## Ca4HoAl15 (space group R-3m)
DFT-PBEsol results
elastic shear modulus: 60 GPa
Young's modulus (Y): 138 GPa

## rocksalt sodium hydride
r²SCAN+rVV10 results
elastic shear modulus: 22 GPa
Young's modulus (Y): 51 GPa

## Bi₂MgO₅ (space group Cmcm)
DFT (r2SCAN) results
elastic shear modulus: 40.3 GPa
Young's modulus (Y): 107 GPa
Poisson's ratio ν: 0.33
density ρ: 7.02 g/cm3
bulk modulus (K): 105 GPa
Ranganathan–Ostoja-Starzewski anisotropy index: 0.85

## ScCo₂C (space group P6₂22)
DFT (r2SCAN) results
elastic shear modulus: 67.2 GPa
Young's modulus (Y): 180 GPa
Poisson's ratio ν: 0.34
density ρ: 6.39 g/cm3
bulk modulus (K): 188 GPa
Ranganathan–Ostoja-Starzewski anisotropy index: 0.74

## HgCdO₂ (space group Pnnm)
r²SCAN+rVV10 results
elastic shear modulus: 21 GPa
Young's modulus (Y): 59 GPa

## Hf₂Nb₂C₃ (space group C2/m)
DFT (r2SCAN) results
elastic shear modulus: 146 GPa
Young's modulus (Y): 357 GPa
Poisson's ratio ν: 0.23
density ρ: 10.2 g/cm3
bulk modulus (K): 216 GPa
Ranganathan–Ostoja-Starzewski anisotropy index: 0.17

## V₅Ru₂ (space group C2/m)
DFT (r2SCAN) results
elastic shear modulus: 108 GPa
Young's modulus (Y): 282 GPa
Poisson's ratio ν: 0.31
density ρ: 8.23 g/cm3
bulk modulus (K): 245 GPa
Ranganathan–Ostoja-Starzewski anisotropy index: 0.26

## La₂Ga₃Ge₂ (space group C2/m)
DFT (r2SCAN) results
elastic shear modulus: 36.5 GPa
Young's modulus (Y): 93.1 GPa
Poisson's ratio ν: 0.28
density ρ: 6.53 g/cm3
bulk modulus (K): 68.6 GPa
Ranganathan–Ostoja-Starzewski anisotropy index: 0.78